Computed values

orthorhombic BaCd2S3 in Cmmm by PBEsol -> cell volume 324.3 Å³, number of atoms in the cell 12
orthorhombic ordered PtGe0.5Si0.5 in Pmma by PET-MAD-S 1.6 (machine-learned potential) -> unit cell volume (8 atoms) 123.5 Å³
rhombohedral ordered Hf0.5Ti0.5N in R-3m by PBEsol (remark: doubtful: it relaxed to a cell whose proportions differ from the given one's by over 8%) -> unit cell volume (hexagonal axes, 12 atoms) 124.8 Å³
Fe9O10 in P-1 by MACE-MPA-0 (machine-learned potential) (remark: not the ground state) -> cell volume 214.0 Å³, number of atoms in the cell 19
hexagonal MgGa2SiO6 in P-6m2 by PBE -> cell volume V 104.4 Å³, number of atoms in the cell 10
orthorhombic Pt2NiGe2 in Amm2 by r2SCAN -> cell volume V 302.4 Å³, number of formula units Z 4
orthorhombic RbYZnSe3 in Cmcm by r2SCAN+rVV10 -> conventional cell volume 672.2 Å³, number of atoms in the cell 24
Ni3Si in Pmmn by r2SCAN -> unit cell volume 83.36 Å³, number of atoms in the cell 8
Ca3Sn4Se7 in R-3m by r2SCAN+rVV10 -> cell volume V (hexagonal axes) 1127 Å³, number of formula units Z 3, volume per atom 26.84 Å³
Ni3Sn4 in C2/m by PET-OMAD-S (machine-learned potential) -> volume of the unit cell (14 atoms) 244.2 Å³
trigonal RbSc(SO4)2 in P-3 by PBE -> unit-cell volume (12 atoms) 196.1 Å³, volume per atom 16.34 Å³
tetragonal Ti5Cr3 in P4/mmm by PBEsol -> cell volume 114.3 Å³, number of formula units Z 1
Mg3PAs in Cmme by PBEsol -> volume of the conventional unit cell 447.5 Å³, number of formula units Z 4
cubic Sr2ScTaO6 in Fm-3m by r2SCAN -> volume of the conventional unit cell 530.0 Å³, number of atoms in the cell 40
monoclinic Ga2TeSSe in Cc by HSE06 -> volume of the unit cell 585.1 Å³, number of formula units Z 4
tetragonal BaAgIn3 in I4mm by r2SCAN -> cell volume (10 atoms) 282.8 Å³, volume per atom 28.28 Å³
cubic ordered Ga0.25Al0.75As in P-43m by PBEsol -> volume of the conventional unit cell (8 atoms) 183.1 Å³
tetragonal Zn3AgCu2 in P4/mmm by PET-OMAD-S (machine-learned potential) -> cell volume V 79.50 Å³, number of atoms in the cell 6
tetragonal Sr2MnRh3Sb4 in P-4m2 by r2SCAN -> volume of the unit cell 227.1 Å³, number of atoms in the cell 10, volume per atom 22.71 Å³
tetragonal K2SnCl6 by PBE -> volume of the unit cell 546.2 Å³, number of atoms in the cell 18
MoP in P-6m2 by PET-OMAD-S (machine-learned potential) -> unit-cell volume (Z = 1) 28.14 Å³, volume per atom 14.07 Å³
CdSiP2 in I-42d by BEEF-vdW -> volume of the unit cell (Z = 4) 349.4 Å³
massicot (PbO) by rev-vdW-DF2 -> conventional cell volume 157.2 Å³, number of atoms in the cell 8, volume per atom 19.65 Å³
monoclinic BaCuBSe3 in C2/m by r2SCAN+rVV10 -> unit-cell volume 581.3 Å³, number of formula units Z 4